Calculations on B11 AgZr (P4/nmm) ([110] axis strained uniaxially by +3.6%) with r2SCAN yield a density of states within about 0.2 eV of the Fermi level of 0.541 states/eV per atom, a mean Fermi velocity of 4.726 10⁵ m/s, a Drude plasma energy (mean over directions) of 4.307 eV, a resistivity times mean free path, ρλ (mean over directions) of 14.16 10⁻¹⁶ Ω m², an energy relative to the unstrained cell of 10.84 meV/atom and a uniaxial stress, positive in tension of 4.849 GPa.
Calculations on fluorite-type GeO<sub>2</sub> with PBE (remark: doubtful) yield a density of states within about 0.2 eV of the Fermi level of 0.040 states/eV per atom.
With PW91, we obtain for fcc Ca (sheared by +1.5% between the [001] and [110] axes) a density of states within about 0.2 eV of the Fermi level of 1.257 states/eV per atom, a Drude plasma energy (mean over directions) of 4.195 eV, a resistivity times mean free path, ρλ (mean over directions) of 11.79 10⁻¹⁶ Ω m², an energy relative to the unstrained cell of 0.403 meV/atom and a shear stress of 0.220 GPa.
Calculations on AlNb<sub>2</sub>C MAX phase (P6<sub>3</sub>/mmc) ((10-10) in-plane biaxial strain of -1.5%) with LDA yield a density of states within about 0.2 eV of the Fermi level of 0.394 states/eV per atom.